formula, space group, system, theory, result
PtTl2, I4/mcm, compare: mixture, PBEsol against the same mixture relaxed again, ΔE vs. competing-phase mixture (PBEsol) 2 meV atom⁻¹
CsCdAsS₃, No. 14, -, r2SCAN+rVV10, principal component of the electric field gradient at the arsenic site -19.9 ×10²¹ V/m²; electric field gradient asymmetry η at the arsenic nucleus 0.39; absolute value of eQV_zz/h at the arsenic nucleus 150 MHz; highest-frequency As NQR line 76.6 MHz